Computed values

Task: estimate the r²SCAN result for the (101) facet of ZnThN2 (space group Pnma) (remark: on (101), C next to Th, H to N and Th).
Answer: energy barrier for dissociating gaseous CH4 on the surface (r²SCAN) 0.88 eV, r2SCAN CH4* dissociation barrier 1.04 eV and ETS for CH4 dissociation in r2SCAN 0.88 eV